compound  symmetry  functional  result
Ruddlesden-Popper FeSr2O4  -  r²SCAN+U  3d-projected electron count per Fe site in the occupied bands 5.6; normalized first moment of the occupied Fe 3d projected density of states about EF -6.28 eV; 2p-projected electron count per O site in the occupied bands 5.2; normalized first moment of the occupied O 2p projected density of states about EF -2.67 eV
tetragonal Cu2IrZr  I4/mmm  DFT-r2SCAN  4d-projected electron count per Zr site in the occupied bands 3.2; normalized first moment of the occupied Zr 4d projected density of states about EF -3.42 eV; 5d-projected electron count per Ir site in the occupied bands 8.2; normalized first moment of the occupied Ir 5d projected density of states about EF -3.10 eV; 3d-projected electron count per Cu site in the occupied bands 9.7; normalized first moment of the occupied Cu 3d projected density of states about EF -3.26 eV
tetragonal In2Ni9Mn  P4/mmm  DFT-r2SCAN  3d-projected electron count per Mn site in the occupied bands 5.7; normalized first moment of the occupied Mn 3d projected density of states about EF -2.58 eV; 3d-projected electron count per Ni site in the occupied bands 8.9; normalized first moment of the occupied Ni 3d projected density of states about EF -1.89 eV; 5s-projected electron count per In site in the occupied bands 1.3; normalized first moment of the occupied In 5s projected density of states about EF -6.76 eV
orthorhombic In2Ba3TeO9  Immm  DFT-r2SCAN  5p-projected electron count per Ba site in the occupied bands 5.9; occupied Ba 5p band center relative to the valence band maximum -10.83 eV; 5s-projected electron count per In site in the occupied bands 0.5; occupied In 5s band center relative to the valence band maximum -5.46 eV; 5p-projected electron count per In site in the occupied bands 0.8; occupied In 5p band center relative to the valence band maximum -3.86 eV
monoclinic MgLa2Ge6  C2/m  DFT-r2SCAN  5d-projected electron count per La site in the occupied bands 2.2; normalized first moment of the occupied La 5d projected density of states about EF -2.67 eV; 4f-projected electron count per La site in the occupied bands 0.2; normalized first moment of the occupied La 4f projected density of states about EF -1.59 eV; 4s-projected electron count per Ge site in the occupied bands 1.4; normalized first moment of the occupied Ge 4s projected density of states about EF -8.65 eV
CrB-type VB  Cmcm  DFT-r2SCAN  3d-projected electron count per V site in the occupied bands 3.9; normalized first moment of the occupied V 3d projected density of states about EF -2.55 eV; 2p-projected electron count per B site in the occupied bands 2.6; normalized first moment of the occupied B 2p projected density of states about EF -4.60 eV
Cr2CoB2  P4/mbm  DFT-r2SCAN  3d-projected electron count per Cr site in the occupied bands 5.1; normalized first moment of the occupied Cr 3d projected density of states about EF -2.79 eV; 3d-projected electron count per Co site in the occupied bands 7.7; normalized first moment of the occupied Co 3d projected density of states about EF -3.04 eV; 2p-projected electron count per B site in the occupied bands 2.6; normalized first moment of the occupied B 2p projected density of states about EF -4.79 eV
monoclinic InPtBa2  Cm  r²SCAN+rVV10  5p-projected electron count per Ba site in the occupied bands 6.0; normalized first moment of the occupied Ba 5p projected density of states about EF -14.17 eV; 5d-projected electron count per Pt site in the occupied bands 9.3; normalized first moment of the occupied Pt 5d projected density of states about EF -2.95 eV; 5s-projected electron count per In site in the occupied bands 1.6; normalized first moment of the occupied In 5s projected density of states about EF -5.52 eV
monoclinic AcNaH2F6  C2/c  DFT-r2SCAN  6d-projected electron count per Ac site in the occupied bands 0.8; occupied Ac 6d band center relative to the valence band maximum -1.89 eV; 5f-projected electron count per Ac site in the occupied bands 0.4; occupied Ac 5f band center relative to the valence band maximum -1.42 eV; 1s-projected electron count per H site in the occupied bands 0.3; occupied H 1s band center relative to the valence band maximum -5.55 eV
La5Ni2Al  I4/mcm  DFT-r2SCAN  3p-projected electron count per Al site in the occupied bands 2.1; normalized first moment of the occupied Al 3p projected density of states about EF -1.21 eV
Heusler TiCo2Ge  -  DFT-r2SCAN  3d-projected electron count per Co site in the occupied bands 7.9; normalized first moment of the occupied Co 3d projected density of states about EF -2.35 eV; 3d-projected electron count per Ti site in the occupied bands 3.0; normalized first moment of the occupied Ti 3d projected density of states about EF -2.68 eV; 4s-projected electron count per Ge site in the occupied bands 1.4; normalized first moment of the occupied Ge 4s projected density of states about EF -10.25 eV
orthorhombic SnAgY2  Amm2  DFT-r2SCAN  4d-projected electron count per Y site in the occupied bands 1.9; normalized first moment of the occupied Y 4d projected density of states about EF -1.83 eV; 4d-projected electron count per Ag site in the occupied bands 9.7; normalized first moment of the occupied Ag 4d projected density of states about EF -5.23 eV; 5s-projected electron count per Sn site in the occupied bands 1.4; normalized first moment of the occupied Sn 5s projected density of states about EF -7.64 eV
BaPtSbO6  P312  DFT-r2SCAN  5p-projected electron count per Ba site in the occupied bands 5.9; normalized first moment of the occupied Ba 5p projected density of states about EF -10.83 eV; 5d-projected electron count per Pt site in the occupied bands 7.3; normalized first moment of the occupied Pt 5d projected density of states about EF -4.39 eV; 5s-projected electron count per Sb site in the occupied bands 0.7; normalized first moment of the occupied Sb 5s projected density of states about EF -8.02 eV
hexagonal InMn2C  P63/mmc  DFT-r2SCAN  3d-projected electron count per Mn site in the occupied bands 5.6; normalized first moment of the occupied Mn 3d projected density of states about EF -2.90 eV; 5s-projected electron count per In site in the occupied bands 1.1; normalized first moment of the occupied In 5s projected density of states about EF -6.36 eV; 5p-projected electron count per In site in the occupied bands 2.4; normalized first moment of the occupied In 5p projected density of states about EF -4.01 eV
Y6ZnAl5  Cmmm  DFT-r2SCAN  4d-projected electron count per Y site in the occupied bands 2.3; normalized first moment of the occupied Y 4d projected density of states about EF -2.00 eV; 3d-projected electron count per Zn site in the occupied bands 9.9; normalized first moment of the occupied Zn 3d projected density of states about EF -7.30 eV; 3p-projected electron count per Al site in the occupied bands 2.2; normalized first moment of the occupied Al 3p projected density of states about EF -2.11 eV
orthorhombic Ir2VYSb2  Pmn21  DFT-r2SCAN  5s-projected electron count per Sb site in the occupied bands 1.5; occupied Sb 5s band center relative to the valence band maximum -10.09 eV; 5p-projected electron count per Sb site in the occupied bands 3.5; occupied Sb 5p band center relative to the valence band maximum -3.58 eV
monoclinic Bi2W3O16Te2  C2/c  DFT-r2SCAN  6s-projected electron count per Bi site in the occupied bands 1.8; occupied Bi 6s band center relative to the valence band maximum -7.55 eV; 6p-projected electron count per Bi site in the occupied bands 1.2; occupied Bi 6p band center relative to the valence band maximum -3.73 eV; 5d-projected electron count per W site in the occupied bands 3.1; occupied W 5d band center relative to the valence band maximum -4.26 eV
trigonal MgBa3Ge2O8  P-3m1  DFT-r2SCAN  5p-projected electron count per Ba site in the occupied bands 5.9; occupied Ba 5p band center relative to the valence band maximum -10.23 eV; 4s-projected electron count per Ge site in the occupied bands 0.5; occupied Ge 4s band center relative to the valence band maximum -6.16 eV; 4p-projected electron count per Ge site in the occupied bands 1.0; occupied Ge 4p band center relative to the valence band maximum -3.20 eV
CrRuIr2  Pmm2  DFT-r2SCAN  3d-projected electron count per Cr site in the occupied bands 5.0; normalized first moment of the occupied Cr 3d projected density of states about EF -2.27 eV; 4d-projected electron count per Ru site in the occupied bands 7.2; normalized first moment of the occupied Ru 4d projected density of states about EF -3.38 eV; 5d-projected electron count per Ir site in the occupied bands 7.8; normalized first moment of the occupied Ir 5d projected density of states about EF -3.76 eV
triclinic TiO  P1  r²SCAN+U  3d-projected electron count per Ti site in the occupied bands 2.5; normalized first moment of the occupied Ti 3d projected density of states about EF -2.79 eV; 2p-projected electron count per O site in the occupied bands 5.0; normalized first moment of the occupied O 2p projected density of states about EF -6.48 eV
trigonal SnHg3O2F6  P-3m1  r²SCAN+rVV10  2p-projected electron count per O site in the occupied bands 5.1; occupied O 2p band center relative to the valence band maximum -2.39 eV; 2p-projected electron count per F site in the occupied bands 5.7; occupied F 2p band center relative to the valence band maximum -2.96 eV
RbRh3S5  C2/m  DFT-r2SCAN  4p-projected electron count per Rb site in the occupied bands 6.0; occupied Rb 4p band center relative to the valence band maximum -11.64 eV; 4d-projected electron count per Rh site in the occupied bands 7.8; occupied Rh 4d band center relative to the valence band maximum -2.88 eV; 3p-projected electron count per S site in the occupied bands 4.5; occupied S 3p band center relative to the valence band maximum -3.83 eV
monoclinic PtCdSr2O6  P21/c  DFT-r2SCAN  4d-projected electron count per Cd site in the occupied bands 9.9; normalized first moment of the occupied Cd 4d projected density of states about EF -7.02 eV; 5d-projected electron count per Pt site in the occupied bands 7.1; normalized first moment of the occupied Pt 5d projected density of states about EF -5.09 eV; 2p-projected electron count per O site in the occupied bands 5.1; normalized first moment of the occupied O 2p projected density of states about EF -2.45 eV
cubic TlLu3C  Pm-3m  DFT-r2SCAN  5d-projected electron count per Lu site in the occupied bands 2.0; 4f-projected electron count per Lu site in the occupied bands 14; normalized first moment of the occupied Lu 4f projected density of states about EF -4.76 eV; 6s-projected electron count per Tl site in the occupied bands 1.2; normalized first moment of the occupied Tl 6s projected density of states about EF -6.96 eV; 6p-projected electron count per Tl site in the occupied bands 2.6